DFT (r2SCAN) run on monoclinic Zn2K2O3 (#12) finished: nearest neighbours (Zn–O) = 1.89 Å, nearest neighbours (K–O) = 2.63 Å
DFT (r2SCAN) run on tetragonal PdNiSc2 (#123) finished: nearest neighbours (Sc–Ni) = 2.74 Å, nearest neighbours (Sc–Pd) = 2.84 Å
DFT (r2SCAN) run on monoclinic Np2CaSr3N6 (#12) finished: nearest neighbours (Np–N) = 2.06 Å, nearest neighbours (Ca–N) = 2.43 Å, nearest neighbours (Sr–N) = 2.54 Å
DFT (r2SCAN) run on cubic Co6Y12La (#204) finished: nearest neighbours (Co–Co) = 2.19 Å, nearest neighbours (Y–Co) = 2.71 Å, nearest neighbours (La–Y) = 3.63 Å
r²SCAN+U run on rhombohedral MgTiSnP3O12 (#161) finished: nearest neighbours (P–O) = 1.51 Å, nearest neighbours (Ti–O) = 1.98 Å, nearest neighbours (Sn–O) = 1.99 Å, nearest neighbours (Mg–O) = 2.13 Å
DFT (r2SCAN) run on LiCm2RuO6 (P21/c) finished: nearest neighbours (Ru–O) = 1.95 Å, nearest neighbours (Li–O) = 2.04 Å, nearest neighbours (Cm–O) = 2.31 Å
r²SCAN+rVV10 run on K3Sc2USe6 (C2/m) finished: nearest neighbours (Sc–Se) = 2.76 Å, nearest neighbours (U–Se) = 2.92 Å, nearest neighbours (K–Se) = 3.17 Å
DFT (r2SCAN) run on monoclinic Al8Pd3Y3 (#12) finished: nearest neighbours (Pd–Al) = 2.53 Å, nearest neighbours (Y–Al) = 3.00 Å